First-principles data

Within r2SCAN, Sc4GeTe3 [I4/mmm] is found to have a C11 of 171 GPa, a C12 of 23.2 GPa, a C13 of 25.1 GPa, a C33 of 126 GPa, a C44 of 29.6 GPa and a C66 of 31.7 GPa.
Within r2SCAN+rVV10, Be1 Mg1 Te2 [P$\bar{4}$m2] is found to have a C11 of 83.2 GPa, a C12 of 18.9 GPa, a C13 of 37.5 GPa, a C33 of 79.8 GPa, a C44 of 24.9 GPa and a C66 of 12.9 GPa.
Sr5PtAu [P21/m] was studied in r2SCAN, where its C46 equals -4.1 GPa.
Within r2SCAN, Sn1 Sr1 [Cmcm] is found to have a C11 of 69.1 GPa, a C12 of 18.0 GPa, a C13 of 21.3 GPa, a C22 of 66.7 GPa, a C23 of 20.9 GPa and a C33 of 68.2 GPa.
RuO(SO4) [C2/c] was studied in r2SCAN, where its C44 equals 52.8 GPa, its C55 equals 146 GPa, its C66 equals 38.3 GPa, its C15 equals 59.7 GPa, its C25 equals -16.4 GPa and its C35 equals -70.6 GPa.
Within r2SCAN+U, Ca2 Ni1 O6 Pt1 [C2/m] is found to have a C55 of 55.8 GPa, a C66 of 20.5 GPa, a C15 of -12.9 GPa and a C35 of -19.4 GPa.
ZrPd9Al2 [P4/mmm] was studied in r2SCAN, where its C11 equals 232 GPa, its C12 equals 154 GPa, its C13 equals 160 GPa, its C33 equals 225 GPa, its C44 equals 99.4 GPa and its C66 equals 89.0 GPa.
Mn2 Se4 W1 [P1] was studied in r2SCAN, where its C44 equals 14.3 GPa, its C55 equals 13.6 GPa, its C66 equals 14.9 GPa, its C14 equals 3.0 GPa, its C15 equals -2.1 GPa and its C16 equals -0.7 GPa.
B1 Co2 Zn1 [C2/m] was studied in r2SCAN, where its C46 equals -10.0 GPa.
Within r2SCAN, Sb3 Zr4 [I$\bar{4}$3d] is found to have a C11 of 224 GPa, a C12 of 54.4 GPa and a C44 of 46.9 GPa.
Within r2SCAN+rVV10, Ag1 Ba1 Tb1 Te3 [Cmcm] is found to have a C11 of 80.5 GPa, a C12 of 30.6 GPa, a C13 of 19.7 GPa, a C22 of 58.6 GPa, a C23 of 24.6 GPa and a C33 of 79.5 GPa.
Within r2SCAN, B1 Bi1 O4 Sr1 [P2$_{1}$/c] is found to have a C44 of 33.0 GPa, a C55 of 43.9 GPa, a C66 of 37.7 GPa, a C15 of 3.6 GPa, a C25 of -4.4 GPa and a C35 of 4.5 GPa.
Ga1 Mg6 Rh5 [Immm] was studied in r2SCAN, where its C11 equals 212 GPa, its C12 equals 88.8 GPa, its C13 equals 54.0 GPa, its C22 equals 139 GPa, its C23 equals 106 GPa and its C33 equals 200 GPa.
Within r2SCAN, K3HS2O8 [C2/c] is found to have a C11 of 50.5 GPa, a C12 of 14.5 GPa, a C13 of 18.3 GPa, a C22 of 48.0 GPa, a C23 of 23.4 GPa and a C33 of 54.7 GPa.
Cu2ZnGeSe2S2 [Fmm2] was studied in r2SCAN, where its C44 equals 43.7 GPa, its C55 equals 46.3 GPa and its C66 equals 20.1 GPa.
AuBi [Cmcm] was studied in r2SCAN (remark: elastically unstable), where its C44 equals 23.3 GPa, its C55 equals 44.3 GPa and its C66 equals -1.1 GPa.
Within r2SCAN+rVV10, Ag2SnTeS2 [Imm2] is found to have a C11 of 79.7 GPa, a C12 of 37.2 GPa, a C13 of 48.2 GPa, a C22 of 71.5 GPa, a C23 of 43.3 GPa and a C33 of 58.9 GPa.
Within r2SCAN+U, InWO4 [P21/c] is found to have a C11 of 278 GPa, a C12 of 160 GPa, a C13 of 145 GPa, a C22 of 263 GPa, a C23 of 185 GPa and a C33 of 391 GPa.
N2 O1 Sr3 Zn1 [P4/mmm] was studied in r2SCAN, where its C11 equals 137 GPa, its C12 equals 38.5 GPa, its C13 equals 43.0 GPa, its C33 equals 191 GPa, its C44 equals 31.0 GPa and its C66 equals 53.9 GPa.
Cs2 Hf1 Mo3 O12 [C2/c] was studied in r2SCAN, where its C11 equals 36.6 GPa, its C12 equals 8.7 GPa, its C13 equals 24.3 GPa, its C22 equals 31.6 GPa, its C23 equals 22.1 GPa and its C33 equals 76.6 GPa.
O7 Sr3 Ti1 V1 [I4mm] was studied in r2SCAN+U, where its C11 equals 276 GPa, its C12 equals 75.2 GPa, its C13 equals 91.5 GPa, its C33 equals 277 GPa, its C44 equals 71.5 GPa and its C66 equals 99.7 GPa.
Within r2SCAN, Al2 B2 Cr3 [Cmmm] is found to have a C44 of 156 GPa, a C55 of 173 GPa and a C66 of 158 GPa.
Within r2SCAN+U and HSE06, AlVMoO6 [P42nm] is found to have a C11 of 356 GPa, a C12 of 215 GPa, a C13 of 176 GPa, a C33 of 417 GPa, a C44 of 148 GPa and a C66 of 233 GPa.
Within r2SCAN, Al1 Cu2 S2 Se1 [Cc] is found to have a C11 of 127 GPa, a C12 of 60.5 GPa, a C13 of 53.6 GPa, a C22 of 125 GPa, a C23 of 56.3 GPa and a C33 of 134 GPa.
Within r2SCAN+rVV10 and r2SCAN, Al1 La1 Te2 [Pm] is found to have a C11 of 77.5 GPa, a C12 of 39.2 GPa, a C13 of 32.8 GPa, a C22 of 91.2 GPa, a C23 of 31.2 GPa and a C33 of 106 GPa.
Al5 Hf1 Ir6 [Immm] was studied in r2SCAN, where its C11 equals 390 GPa, its C12 equals 195 GPa, its C13 equals 158 GPa, its C22 equals 314 GPa, its C23 equals 192 GPa and its C33 equals 391 GPa.
Fe1 Ni2 Y2 [Immm] was studied in r2SCAN, where its C44 equals 23.9 GPa, its C55 equals 20.1 GPa and its C66 equals 61.2 GPa.
Cu1 Ni4 Sc1 [F$\bar{4}$3m] was studied in r2SCAN, where its C11 equals 250 GPa, its C12 equals 113 GPa and its C44 equals 91.8 GPa.
Ge10 Li8 Pr7 [Cmmm] was studied in r2SCAN, where its C11 equals 103 GPa, its C12 equals 24.2 GPa, its C13 equals 43.6 GPa, its C22 equals 146 GPa, its C23 equals 27.0 GPa and its C33 equals 131 GPa.
strontium hydrogen selenite (Sr(HSeO$_{3}$)$_{2}$) [P$\bar{1}$] was studied in r2SCAN+rVV10, where its C24 equals 10.2 GPa, its C25 equals -2.9 GPa, its C26 equals -3.3 GPa, its C34 equals 7.1 GPa, its C35 equals 3.2 GPa and its C36 equals 3.2 GPa.
Within r2SCAN, Cu1 Pd9 Sn2 [P4/mmm] is found to have a C11 of 194 GPa, a C12 of 155 GPa, a C13 of 158 GPa, a C33 of 195 GPa, a C44 of 68.2 GPa and a C66 of 61.2 GPa.
Y3Pt7Au2 [R-3m] was studied in r2SCAN, where its C11 equals 270 GPa, its C12 equals 141 GPa, its C13 equals 115 GPa, its C33 equals 295 GPa, its C44 equals 36.3 GPa and its C14 equals 12.5 GPa.